First-principles data

* VPd₂Pt intermetallic (space group I4/mmm): r²SCAN enthalpy of formation -0.36 eV atom⁻¹
* Ni6SiB2 (space group Immm): r²SCAN intraband plasma frequency 2.98 eV, vF,rms 2.37 ×10⁵ m/s, ρ·λ 14.8 ×10⁻¹⁶ Ω m², smallest intraband plasma frequency 2.77 eV, ωp,max 3.18 eV, figure of merit ρλ along the optimal transport axis 13.4 ×10⁻¹⁶ Ω m²
* AlB₃N₄ (space group P4̄m2): GFN1-xTB (tight binding) minimum optical phonon frequency ω_min at the Γ point (imaginary modes negative) 239.4 1/cm
* Al5BN3As3 (space group P3m1): HSE density of states within about 0.4 eV of the Fermi energy 0.058 states/eV per atom
* Ba₂Mg₂Ga intermetallic (space group C2/c): r²SCAN average volume of barium atoms by Bader partitioning 34.8 Å^3, average volume of magnesium atoms by Bader partitioning 24.4 Å^3, average volume of gallium atoms by Bader partitioning 53.3 Å^3
* ZrTa₂Ru intermetallic (space group Immm): r²SCAN mean atomic volume 17.7 A^3/atom
* copper aluminum tin selenide CuAlSnSe₄ (space group I4̄), p-type transport: r²SCAN + SOC (remark: The undoped crystal's own electrons and holes change the coefficient by 10 μV/K or more up to 10¹⁸ per cm³ at 900 K, and the second set's often at heavier doping and lower temperature too. Those values hang on the gap, and on giving electrons and holes the same relaxation time. r2SCAN usually makes a gap too narrow. HSE06 gives these bands a gap of 1.52 eV) peak relaxation-time-normalized power factor at room temperature with S at least 100 μV K⁻¹ in absolute value 15 ×10¹⁰ W/(m K² s)
* TiAu₃ intermetallic (space group Pmmn): r²SCAN B0 160 GPa
* ZrAg₂Zn intermetallic (space group P4mm): r²SCAN intraband plasma frequency 4.69 eV, vF,rms 4.56 ×10⁵ m/s, ρ·λ 10.9 ×10⁻¹⁶ Ω m², smallest intraband plasma frequency 3.75 eV, ωp,max 5.10 eV, figure of merit ρλ along the optimal transport axis 9.11 ×10⁻¹⁶ Ω m²
* La₃Cu₉Zn₂ intermetallic (space group Immm): r²SCAN average Bader charge of La 1.42 e, average Bader charge of Cu -0.46 e, average Bader charge of Zn -0.06 e
* strontium scandium aluminum oxide Sr₆Sc₂Al₄O₁₅ (space group C2), vacant O site (Va_O), site 2a at 0 0.48 0, in the growth that favours it most: r²SCAN with HSE06 band edges defect formation energy E^f for a mid-gap Fermi level -1.12 eV
* calcium silver scandium sulfide CaAgScS₃ (space group P2₁/m), antisite Ca on the Ag sublattice (Ca_Ag), in the growth that favours it most: r²SCAN with HSE06 band edges formation energy at the VBM for charge state +1 1.42 eV, formation energy at the VBM for charge state 0 2.96 eV